Simulation summary

* WO3 in P4/nmm: a calculation of effective masses (r2SCAN on HSE06's structure, without spin-orbit coupling) average hole effective mass (r2SCAN) 1.59 m0, DOS effective mass of electrons mde 1.52 m0, minimum directional electron effective mass 0.19 m0, energy separation to the next conduction band at the CBM 1.15 eV, density of states effective mass of holes mdh 4.64 m0, lowest hole effective mass in any crystal direction 1.06 m0 [measured: WO3 (P21/c): electron mass = 0.9 m_e (298 K, approximate value)]
* ScInS2 in R-3m: DFT-r2SCAN average hole effective mass (r2SCAN) 0.30 m0, DOS effective mass of electrons mde 1.94 m0, minimum directional electron effective mass 0.87 m0, m*e along the heaviest axis 0.92 m0, energy separation to the next conduction band at the CBM 0.35 eV, density of states effective mass of holes mdh 0.39 m0
* Pb2MgWO6 in Fm-3m: a calculation of effective masses (r2SCAN on HSE06's structure, without spin-orbit coupling) average hole effective mass (r2SCAN) 0.53 m0, DOS effective mass of electrons mde 2.63 m0, minimum directional electron effective mass 1.23 m0, m*e along the heaviest axis 1.23 m0, energy separation to the next conduction band at the CBM 0.00 eV, density of states effective mass of holes mdh 1.21 m0
* orthorhombic Bi2TeO6 in No. 64: a calculation of effective masses (r2SCAN on HSE06's structure, without spin-orbit coupling) average hole effective mass (r2SCAN) 2.70 m0, DOS effective mass of electrons mde 0.48 m0, minimum directional electron effective mass 0.47 m0, m*e along the heaviest axis 0.50 m0, energy separation to the next conduction band at the CBM 1.64 eV, density of states effective mass of holes mdh 7.02 m0
* rhombohedral NaGaO2 in No. 166: a calculation of effective masses (r2SCAN on HSE06's structure, without spin-orbit coupling) average hole effective mass (r2SCAN) 1.60 m0, DOS effective mass of electrons mde 0.33 m0, minimum directional electron effective mass 0.31 m0, m*e along the heaviest axis 0.39 m0, energy separation to the next conduction band at the CBM 3.92 eV, density of states effective mass of holes mdh 12.69 m0
* LiGaO2 in I-42d: a calculation of effective masses (r2SCAN on HSE06's structure, without spin-orbit coupling) average hole effective mass (r2SCAN) 2.32 m0, DOS effective mass of electrons mde 0.41 m0, minimum directional electron effective mass 0.39 m0, m*e along the heaviest axis 0.44 m0, energy separation to the next conduction band at the CBM 3.10 eV, density of states effective mass of holes mdh 6.63 m0